Computed values

With r2SCAN, we obtain for CaIr(BO<sub>3</sub>)<sub>2</sub> (space group R-3, rhombohedral) an AFM–PM transition temperature T<sub>N</sub> of 5.3 K, a magnetic ordering temperature in the mean-field approximation of 13 K, a Curie–Weiss temperature of -28 K, a magnon energy bandwidth of 13 meV, a highest magnon speed of 6.4 km/s and a minimum spin-wave velocity of 1.9 km/s.

With r2SCAN+U, we obtain for perovskite Mn<sub>2</sub>CrSbO<sub>6</sub> an AFM–PM transition temperature T<sub>N</sub> of 39 K, a magnetic ordering temperature in the mean-field approximation of 62 K, a Curie–Weiss temperature of -95 K, a magnon energy bandwidth of 11 meV, a highest magnon speed of 2.9 km/s and a minimum spin-wave velocity of 0.96 km/s.